Computed values

CaHf2O5 (Cmcm) by MACE-MPA-0 (machine-learned potential) => volume of the unit cell (32 atoms) 474.5 Å³
Hf2VAuN (P4/mmm) by r²SCAN => volume of the unit cell 77.90 Å³, number of formula units Z 1
C8 Si7 Zr1 (P3m1, trigonal) by GGA-PBE => volume of the unit cell 178.7 Å³, number of atoms in the cell 16
Ag1 Ga1 Hg2 O4 (I-42m, tetragonal) by HISS => volume of the unit cell (16 atoms) 244.1 Å³
La1 Mg2 Zn3 (P6/mmm, hexagonal) by r2SCAN-L => volume of the unit cell (Z = 1) 121.3 Å³, volume per atom 20.22 Å³
Fe3Co (Cmmm) by MACE-MPA-0 (machine-learned potential) => volume of the unit cell (Z = 2) 93.91 Å³
C3 Ti1 Zr2 (Immm, orthorhombic) by GGA-PBEsol => volume of the unit cell (Z = 2) 142.0 Å³
2H-WTe2 by r2SCAN+rVV10 => volume of the unit cell (Z = 2) 154.2 Å³
Cu1 Ga2 (P-3m1, trigonal) by PET-OMat-S (machine-learned potential) => volume of the unit cell 47.17 Å³, number of formula units Z 1
Rb1 Se2 Yb1 (R-3m, rhombohedral) by SevenNet-0 (machine-learned potential) (remark: doubtful: it relaxed to a cell whose proportions differ from the given one's by over 8%) => volume of the unit cell (hexagonal axes) 394.7 Å³, number of atoms in the cell 12
O1 Zn1 (P42/mmc, tetragonal) by GGA-PBEsol => volume of the unit cell 47.65 Å³, number of formula units Z 2, volume per atom 11.91 Å³
Ag1 Cu1 Fe2 O4 (P-6m2, hexagonal) by GGA-PBEsol (remark: doubtful: it relaxed to a cell whose proportions differ from the given one's by over 8%) => volume of the unit cell 82.06 Å³, number of formula units Z 1, volume per atom 10.26 Å³
Ca3HfMn2O9 (P-3m1) by HSE => volume of the unit cell (15 atoms) 169.4 Å³
Cm2SCl4 (C2/c, monoclinic) by r²SCAN => volume of the unit cell 689.6 Å³, number of atoms in the cell 28
P (Cmce) by PBE+D3(BJ) => volume of the unit cell 141.0 Å³, number of atoms in the cell 8
Ru1 Tm3 (Pnma, orthorhombic) by r²SCAN => volume of the unit cell (16 atoms) 397.3 Å³, volume per atom 24.83 Å³
NiCr2O4 (Fd-3m) by rigid-ion Morse (force field) => volume of the unit cell 587.9 Å³, number of formula units Z 8
Au1 Rh2 Zr1 (P4/mmm, tetragonal) by r²SCAN => volume of the unit cell 63.92 Å³, number of atoms in the cell 4
C2 Cs1 O6 V1 (R-3, rhombohedral) by r²SCAN => volume of the unit cell (hexagonal axes, 30 atoms) 422.7 Å³
cubic diamond (C) by r²SCAN => volume of the unit cell (8 atoms) 45.24 Å³
Hf1 Ir1 Ni1 (Cmcm, orthorhombic) by OFR2 => volume of the unit cell (Z = 4) 184.2 Å³
C1 Hf5 O2 Zr1 (Cm, monoclinic) by SevenNet-0 (machine-learned potential) => volume of the unit cell (Z = 2) 284.5 Å³, volume per atom 15.80 Å³
Al1 Hg1 In1 Te4 (I-4, tetragonal) by r2SCAN+rVV10 => volume of the unit cell (14 atoms) 470.1 Å³, volume per atom 33.58 Å³
LiMg2AlTe4 (Pc) by HSE => volume of the unit cell 509.1 Å³, number of formula units Z 2
B2 NiAl (Pm-3m, cubic) by vdW-DF3-opt2 => volume of the unit cell (Z = 1) 23.73 Å³
Al1 C2 Nb1 (P-6m2, hexagonal) by GGA-PBEsol => volume of the unit cell (Z = 1) 42.41 Å³, volume per atom 10.60 Å³
Ag1 Ca1 Pt1 Sr1 (C2, monoclinic) by AM05 => volume of the unit cell (8 atoms) 204.6 Å³
GaAlNP (Pmc21) by MACE-MPA-0 (machine-learned potential) => volume of the unit cell 123.5 Å³, number of atoms in the cell 8, volume per atom 15.44 Å³
Al2 Te3 (I41md, tetragonal) by r²SCAN => volume of the unit cell (20 atoms) 718.2 Å³
Br1 Cl7 Sr4 (Pm, monoclinic) by TM => volume of the unit cell 361.6 Å³, number of formula units Z 1
MgYAu2Hg2 (P-3m1) by mBEEF => volume of the unit cell (6 atoms) 126.6 Å³
Ba1 H1 In1 Sn1 (P3m1, trigonal) by HSE => volume of the unit cell (Z = 1) 106.9 Å³